TiVS2Se2 in P-3m1 by LDA -> magnetic moment per formula unit 0.00 μB
ThP2 in Pnma by r2SCAN -> magnetic moment 0.00 μB/formula unit
Fe14AlSi in P4/mmm by r2SCAN -> total spin moment 35.45 μB/formula unit
Ru8B7P in Amm2 by r2SCAN -> total spin moment 0.00 μB per formula unit
TaVMoS6 in P3m1 by LDA (remark: another spin order may be lower) -> net magnetic moment 0.65 μB/formula unit
Ta9C8S2 in R-3m by r²SCAN+rVV10 -> magnetic moment 0.00 μB per formula unit
Co8Ga in I4/mmm by PBEsol -> magnetic moment 11.60 μB per formula unit
EuBiO3 in P4/nmm by r²SCAN+rVV10 (remark: the magnetic order is undecided) -> total spin moment per formula unit 5.97 μB
Zn3SnO5 in Pmn2_1 by r²SCAN+rVV10 -> net moment per formula unit 0.00 μB
Hf6AgAu in P4/mmm by r2SCAN -> net magnetic moment per formula unit 0.00 μB
ScRhGa3 in Pnma by r2SCAN -> magnetic moment 0.00 μB per formula unit
pyrite-type CdS2 in Pa-3 by LDA -> total spin moment 0.00 μB per formula unit
MnV4O5 in C2/m by r²SCAN+U -> magnetic moment per formula unit 0.00 μB
Sr3Ca3CuNi4O15 in P1 by r2SCAN (remark: the magnetic order is undecided) -> net magnetic moment 1.00 μB per formula unit
Cs2SiSe3 in C2/m by r²SCAN+rVV10 -> net magnetic moment 0.00 μB per formula unit
KCuTe2 in P2_1/c by r2SCAN -> total spin moment 0.00 μB per formula unit